DFT results

We ran PBEsol on Sr2YAuO6 (Fm-3m) and found that its lowest optical phonon at the zone centre (negative if imaginary) is -162.9 cm⁻¹, its mean electronic relative permittivity is 5.310, its long-wavelength refractive index (mean over directions) is 2.304 and its birefringence (extraordinary less ordinary index) is 0.000. When CoBiBa₂O₅ (Cmc2₁) is calculated with r2SCAN+U shifted to the HSE06 gap, the theoretical onset above band gap is 0.00 eV, the onset of direct absorption at 10 per μm is 2.65 eV, the direct absorption at 589 nm is 0.00 per μm and the efficiency of an ideal solar cell 0.5 μm thick by direct absorption is 9.7 %. We ran r²SCAN on ZnIr₂LaCa (Imm2) and found that its plasma frequency is 3.35 eV, its rms Fermi velocity is 4.82 ×10⁵ m/s, its resistivity times mean free path is 22.1 ×10⁻¹⁶ Ω m², its lowest plasma frequency is 2.98 eV, its highest plasma frequency is 3.77 eV and its resistivity times mean free path along best axis is 16.9 ×10⁻¹⁶ Ω m². When HfTiSe4 (C2/m) is calculated with r2SCAN+rVV10, the energy above hull is 16 meV/atom, the cohesive energy is 5.14 eV/atom, the density is 6.33 g/cm³ and the formation energy with spin-orbit coupling is -1.408 eV/atom. When a-Co₈₉B₅P₆ (at.%) is calculated with r²SCAN (remark: a learned potential made the glass), the density is 8.529 g/cm³, the mean coordination is 12.2, the mean bond length is 2.467 Å and the formation energy is 0.049 eV/atom. When AlIn₂GaN₄ (P4/mmm) is calculated with PBEsol, the theoretical band gap is 0.0 eV. We ran r²SCAN on titanium substituting for phosphorus in MnBaP₂S₈ (P3̄) (1 in 6) and found that its lattice constant a is 5.927 Å, its lattice constant c is 8.634 Å, its mean distance from the doped site to its 4 nearest neighbours is 2.254 Å and its change in volume per atom is 1.170 %. We ran HSE06 on ZrHfCSb (P6₃mc) and found that its lowest optical phonon at the zone centre (negative if imaginary) is 66.40 cm⁻¹.